Calculated properties

monoclinic Cl4I2K2Tc in C2/m, no. 12 was studied in r²SCAN+rVV10, where its energy above hull equals 18 meV/atom, its cohesive energy equals 3.27 eV/atom, its density equals 3.46 g/cm³ and its formation energy with spin-orbit coupling equals -1.419 eV/atom.
CaSO4·2H2O in C2/c was studied in r²SCAN+rVV10, where its energy above hull equals 19 meV/atom, its cohesive energy equals 4.38 eV/atom and its density equals 2.39 g/cm³. Measurements on it find a density of 2320 kg/m³ (natural).
Within r2SCAN, hexagonal CmP3O9·3H2O in P-6, no. 174 is found to have an energy above hull of 34 meV/atom, a cohesive energy of 4.82 eV/atom, a density of 3.83 g/cm³, a net moment of 7 μB per formula unit and a formation energy with spin-orbit coupling of -1.993 eV/atom.
rhombohedral MnSSe in R3m, no. 160 was studied in r²SCAN+rVV10, where its energy above hull equals 8 meV/atom, its cohesive energy equals 3.81 eV/atom and its density equals 4.61 g/cm³.
Within r2SCAN, hexagonal B3Ba7BrO13Si in P63mc, no. 186 is found to have an energy above hull of 4 meV/atom, a cohesive energy of 6.10 eV/atom and a density of 5.30 g/cm³.
TlGeIO6 in P312 was studied in r2SCAN, where its energy above hull equals 55 meV/atom, its cohesive energy equals 3.58 eV/atom, its density equals 5.93 g/cm³ and its formation energy with spin-orbit coupling equals -0.855 eV/atom.
monoclinic Na2S3Se in P21/c, no. 14 was studied in r2SCAN, where its energy above hull equals 0.0 meV/atom, its cohesive energy equals 2.97 eV/atom and its density equals 2.54 g/cm³.
CaF2 in P-62m was studied in r2SCAN, where its energy above hull equals 45 meV/atom, its cohesive energy equals 5.48 eV/atom and its density equals 3.57 g/cm³. Measurements on CaF2 (CaF2 type, Fm-3m) find a density of 3.18 g/cm³. Measurements on CaF2 (Fm-3m) find a cohesive energy of 372.6 kcal/mol.
Within r²SCAN+U, orthorhombic CoCuMgO4 in Imma, no. 74 is found to have an energy above hull of 8 meV/atom and a density of 5.10 g/cm³.
tetragonal Na2Cm2Ti3O10 in I4/mmm, no. 139 was studied in r2SCAN, where its energy above hull equals 37 meV/atom, its cohesive energy equals 6.25 eV/atom, its density equals 6.77 g/cm³, its net moment equals 0.00 μB per formula unit and its formation energy with spin-orbit coupling equals -3.164 eV/atom.
monoclinic AlF6Rb3 in C2/m, no. 12 was studied in r2SCAN, where its energy above hull equals 9 meV/atom, its cohesive energy equals 4.52 eV/atom and its density equals 3.81 g/cm³.
Li3CuSe2 in Ibam was studied in r2SCAN, where its energy above hull equals 38 meV/atom, its cohesive energy equals 3.35 eV/atom and its density equals 3.61 g/cm³.